First-principles data

Formula & Symmetry & Theory & Normalized volume derivative of the magnetic moment, (V/M)(dM/dV) & Inverse volume compressibility [GPa] \\
\hline
Fe$_2$Sb$_3$Se & Pm & r2SCAN meta-GGA & 3.60 & 58.8 \\
Fe$_3$Mo$_4$ & P6/mmm & r2SCAN meta-GGA & 1.78 & 213 \\
GaTiPt$_2$ & I4/mmm & r2SCAN meta-GGA & 0.94 & 206 \\
Sn$_3$CoBa & I4mm & r2SCAN meta-GGA & 12.8 & 55.2 \\
SrMn4Sb12 & Im-3 & r2SCAN meta-GGA & 1.00 & 42.9 \\
Pt$_2$NiCo & P4/mmm & r2SCAN meta-GGA & 0.36 & 226 \\
IrMnTe$_4$ & P2/m & r2SCAN+rVV10 & 0.74 & 44.1 \\
RhNi$_6$Co$_2$ & C2/m & r2SCAN meta-GGA & 0.54 & 221 \\